Computed values

B20 manganese monogermanide
functional: DFT (r2SCAN)
elastic stiffness C11: 160 GPa
elastic stiffness C12: 36.9 GPa
elastic stiffness C44: 54.7 GPa

ordered Hf0.5Ti0.5O2 [#18]
functional: DFT (r2SCAN)
elastic stiffness C44: 86.2 GPa
elastic stiffness C55: 93.1 GPa
elastic stiffness C66: 122 GPa

C3H4N4Na2O7 [#15]
functional: r2SCAN+rVV10
elastic stiffness C46: -0.6 GPa

Sr2VO4 [P21/c]
functional: r2SCAN+U
elastic stiffness C44: 33.7 GPa
elastic stiffness C55: 39.7 GPa
elastic stiffness C66: 39.4 GPa
elastic stiffness C15: -10.2 GPa
elastic stiffness C25: -1.0 GPa
elastic stiffness C35: 2.7 GPa

PN2H (phospham) [#13]
functional: DFT (r2SCAN)
elastic stiffness C46: -31.9 GPa

Ti4NbN5 [C2/m]
functional: DFT (r2SCAN)
elastic stiffness C44: 173 GPa
elastic stiffness C55: 196 GPa
elastic stiffness C66: 232 GPa
elastic stiffness C15: -18.7 GPa
elastic stiffness C25: -37.2 GPa
elastic stiffness C35: 53.2 GPa

Mg3VO4 [P2/c]
functional: r2SCAN+U
elastic stiffness C44: 122 GPa
elastic stiffness C55: 129 GPa
elastic stiffness C66: 128 GPa
elastic stiffness C15: -1.6 GPa
elastic stiffness C25: 1.8 GPa
elastic stiffness C35: 2.1 GPa

Sr2La2CuTi3O12 [P4/mmm]
functional: DFT (r2SCAN)
elastic stiffness C11: 306 GPa
elastic stiffness C12: 82.2 GPa
elastic stiffness C13: 85.3 GPa
elastic stiffness C33: 155 GPa
elastic stiffness C44: 48.9 GPa
elastic stiffness C66: 99.2 GPa